DFT results

crystal	space group	functional	unit cell volume (10 atoms) [Å³]	volume per atom [Å³]
CaGa2Bi2	P63/mmc	DFT (LDA)	285.8	28.58